DFT results

formula	space group	case	method	result	experiment
GaMnPt	P-6m2, #187	-	r²SCAN	ΔEf -0.58 eV/atom	-
GeNbRh2	I4/mmm, #139	-	r²SCAN	nearest-neighbour bond length d(Rh–Ge) 2.75 angstrom; nearest-neighbour bond length d(Rh–Nb) 2.75 angstrom	-
AsPSb2	R3m, #160	-	r2SCAN+rVV10	D(EF) with spin-orbit interaction 0.07 per eV per atom	-
EuFeP2O7	P-1	-	r2SCAN+U	principal EFG component Vzz at the Eu site 10.0 ×10²¹ V/m²; ηQ(Eu) 0.83; magnitude of CQ(Eu) 219 MHz; highest NQR transition frequency for Eu 59.6 MHz; principal EFG component Vzz at the Fe site 14.2 ×10²¹ V/m²; ηQ(Fe) 0.29	-
Mg5Y	-	film, in (101) orientation,, ~13 Å thick ({301} of the parent tetragonal lattice), outermost Mg replaced by Cd	HSE06	computed band gap Eg 0.00 eV	-
Al4O15Sc2Sr6	C2, #5	nitrogen dopant on an oxygen site, Wyck. 4c, x/a = 0.24, y/b = 0.3, z/c = 0.23	r2SCAN with HSE06 band edges	number of unpaired electrons in the +1 charge state 2; number of unpaired electrons in the 0 charge state 1; number of unpaired electrons in the -1 charge state 0.00	-
HfP2	Pnma	-	HSE06+SOC	Sa (undoped, 300 K) -19 μV/K; Sa (undoped, 600 K) -36 μV/K; Sa (undoped, 900 K) -48 μV/K; intrinsic Sbb(300 K) 33 μV/K; intrinsic Sbb(600 K) 55 μV/K; intrinsic Sbb(900 K) 62 μV/K	-
KY3F10	Fm-3m	-	r²SCAN	electronic dielectric constant 2.34; ionic contribution to the dielectric constant 7.07; refractive index n 1.53; double refraction 0.000; electronic zero-frequency reflectivity R(0) 0.044; electronic polarizability 14.1 Å³ per formula unit	refractive index = 1.4856 (cubic, at 600 nm, 300 K)